r²SCAN predicts that trigonal Sr2NiSn6 in P-3m1, trigonal has an absorptive part of the interband relative permittivity at 3 eV of 14 and an absorptive part of the interband relative permittivity at 5 eV of 5.6.

r²SCAN predicts that orthorhombic Sc6Co5Ir in Cmmm, orthorhombic has a rigidity modulus of 69.8 GPa, an elastic modulus (E) of 173 GPa, a ν of 0.24, a crystal density of 6.66 g/cm³, a bulk modulus (K) of 111 GPa and a universal anisotropic index of 0.04.

r²SCAN predicts that hexagonal SrMg3Cu2 in P6/mmm, hexagonal has an absorptive part of the interband relative permittivity at 0.5 eV of 114, an absorptive part of the interband relative permittivity at 0.75 eV of 54, an absorptive part of the interband relative permittivity at 1 eV of 32, an absorptive part of the interband relative permittivity at 1.25 eV of 19, an absorptive part of the interband relative permittivity at 1.5 eV of 13 and an absorptive part of the interband relative permittivity at 2 eV of 9.2.

r²SCAN gives amorphous HfO2 with an Ir3Pt overlayer (remark: a learned potential made the glass; this method failed a lab check: effective work function on HfO₂) an effective work function (EWF) of 4.903 eV.

r2SCAN+rVV10 predicts that Os (0001) on top of tetragonal zirconia-type ZrO2 (001) (remark: this method failed a lab check: a work of adhesion's change between two substrates) has an ideal work of separation of 1.54 J/m², a min(W_sep, 2γ_metal) of 1.54 J/m² and a Young's contact angle of 125 deg.

r²SCAN gives hexagonal Ca2Au6Si3 in P-62m, hexagonal a rigidity modulus of 28.2 GPa, an elastic modulus (E) of 76.8 GPa, a ν of 0.36, a crystal density of 10.3 g/cm³, a bulk modulus (K) of 92.5 GPa and a universal anisotropic index of 0.50.

PBEsol+DMFT at 600 K with U = 4.4 eV and no U on the anions, paramagnetic, at long wavelengths gives monoclinic La2FeGaO6 in P2_1/c, monoclinic (u: 4.4, double counting: following, bands: pbesol, kelvin: 600, wavelength: 633) a long-wavelength refractive index from DMFT of 2.27.

GGA-PBEsol gives monoclinic La4PdO7 in C2/m, monoclinic (-3% uniaxial strain along [100]) an E(ε) − E(0) of 7.594 meV atom⁻¹ and a stress along the uniaxial loading direction (positive for tension) of -5.327 GPa.

r²SCAN gives Sc2MgRu in P4/mmm a rigidity modulus of 42.2 GPa, an elastic modulus (E) of 106 GPa, a ν of 0.26, a crystal density of 4.42 g/cm³, a bulk modulus (K) of 67.5 GPa and a universal anisotropic index of 1.7.

r2SCAN+U predicts that the (10-11) facet of rhombohedral BiCr3(BO3)4 in R32, rhombohedral (terminated by O over O and B and, on the other side, terminated by O over O and Cr) has an averaged surface energy E_surf of 1.02 J/m², a filled surface-state position with respect to the VB maximum of 0.38 eV, an unoccupied surface-state position below the conduction band edge of 0.96 eV and a tensile surface stress averaged over both faces and all in-plane directions of 1.5 N/m.

HSE predicts that orthorhombic PbO in Pnma, orthorhombic has an electronic part of the relative permittivity (εel) of 6.28, a refractive index n of 2.51, a birefringence Δn of 0.206, a sub-bandgap reflectance of 0.185 and a clamped-ion polarisability of 5.72 Å³ per formula unit. Experiment gives PbO (litharge, P4/nmm) a refractive index of 2.665. Experiment gives PbO (phase not stated) a size of the birefringence of 0.13.

optB88-vdW predicts that tetragonal CaScTaIr2 in I-4m2, tetragonal has a mean density of states in a window of roughly ±0.2 eV centred on EF of 0.710 states/eV per atom.

r²SCAN predicts that orthorhombic NaHf2N3 in Cmcm, orthorhombic has an effective mass of electrons of 0.32 m₀.

r2SCAN+rVV10 gives rock-salt LuBi in Fm-3m a PDOS(EF) of lutetium 5d orbitals per eV per atom of Lu of 0.15, a PDOS(EF) of lutetium 4f orbitals per eV per atom of Lu of 0.001, a PDOS(EF) of bismuth 6s orbitals per eV per atom of Bi of 0.001 and a PDOS(EF) of bismuth 6p orbitals per eV per atom of Bi of 0.075.

r2SCAN+rVV10 predicts that monoclinic C7H4Cl5FOTi in P2_1/c, monoclinic has a Bader partial charge averaged over Ti sites of 2.12 e, a Bader partial charge averaged over H sites of 0.12 e, a Bader partial charge averaged over C sites of 0.24 e, a Bader partial charge averaged over O sites of -1.23 e, a Bader partial charge averaged over Cl sites of -0.46 e and a Bader partial charge averaged over F sites of -0.68 e.

r²SCAN gives the (001) facet of tetragonal Be4Te3Se in P-4m2, tetragonal (terminated by half a layer of Be over Se, from the bulk band edges) a conduction band minimum below the vacuum level of 3.11 eV.